DFT results

Calculations on 4H-BaMnO3 [P63/mmc] with r²SCAN yield a conventional cell volume (20 atoms) of 253.0 Å³ and a volume per atom of 12.65 Å³. Calculations on In3Mo15Se19 [P21/m] with r²SCAN yield a unit cell volume of 1675 Å³ and a number of atoms in the cell of 74. Calculations on Y3AsSe2 [Immm] with r²SCAN yield a conventional cell volume of 290.4 Å³ and a number of formula units Z of 2. With PET-OMat-S (machine-learned potential), we obtain for SnPb3 [Fm-3m] a volume of the conventional unit cell of 498.7 Å³, a number of formula units Z of 4 and a volume per atom of 31.17 Å³. With PBEsol, we obtain for TiO [P-62m] a unit cell volume of 60.36 Å³ and a number of formula units Z of 3. Calculations on K2Ce(PO4)2 [I41/amd] with HSE06+D3 yield a volume of the conventional unit cell (52 atoms) of 806.5 Å³ and a volume per atom of 15.51 Å³. With r²SCAN+rVV10, we obtain for Dy6FeTe2 [P-62m] a unit-cell volume (9 atoms) of 235.7 Å³. With PBE, we obtain for tungsten dinitride [P63/mmc] a volume of the conventional unit cell (Z = 2) of 58.13 Å³.